MS1 gives a neutral Se_Sb center in a sheet of Bi4Sb2SeTe8 (30-atom cell) (remark: doubtful) a work function φ of 4.99 eV. DFT-r2SCAN gives the (1 0 1) face of CaMn4Al8 in I4/mmm, no. 139 (top layer Al, then CaMn2Al2) a work function φ of 3.99 eV. DFT-r2SCAN predicts that the (1 0 0) face of PrTi2Al20 in Fd-3m, no. 227 (top layer 2 Al, then PrAl4) has a work function φ of 4.10 eV. DFT (LDA) gives the (1 0 0) face of RhCo in I41/amd, no. 141 (5.4 Å film) a work function φ of 4.95 eV. DFT-r2SCAN predicts that the (010) surface of ZrSb in Cmcm (ending in Sb over 2 Sb) has a work function φ of 4.50 eV. DFT-r2SCAN predicts that the (0001) surface of Y10Ge3Sb3 in P-62m (ending in 2 Y over Y3Ge3) has a work function φ of 2.45 eV. DFT-r2SCAN predicts that the (1 3 0) face of Ta3AlC in Cmcm, no. 63 has a work function φ of 4.55 eV. DFT-r2SCAN predicts that the (211) surface of Fe3Ge in Pm-3m has a work function φ of 4.46 eV. DFT-r2SCAN gives the (10-10) face of Pd4Cu3Al2 in P-3m1, no. 164 a work function φ of 4.60 eV. DFT-r2SCAN gives the (1 0 3) face of ZrMnSi2 in Immm, no. 71 (top layer half a layer of ZrSi2, then half a layer of Mn, half a layer of ZrSi2 and 2 Si) a work function φ of 4.08 eV. DFT-r2SCAN gives the (1 1 1) face of TaH2 in Fm-3m, no. 225 (top layer H, then Ta) a work function φ of 4.02 eV. DFT (LDA) gives the (1 1 0) face of YSc2Ni3 in P4/mmm, no. 123 (4.5 Å film) a work function φ of 3.23 eV. DFT-r2SCAN predicts that the (0 0 1) face of Rh3Ga5 in P-1, no. 2 (top layer half a layer of Ga, then RhGa) has a work function φ of 4.58 eV. DFT-r2SCAN predicts that the (1 0 0) face of WMo in P4/nmm, no. 129 (top layer WMo, then WMo) has a work function φ of 4.72 eV. r2SCAN+D3(BJ) gives the (0 1 0) face of Y2Rh2In in Immm, no. 71 (5.8 Å film) a work function φ of 3.78 eV. DFT-r2SCAN predicts that the (10-11) surface of PuGa3 in P63/mmc has a work function φ of 3.98 eV.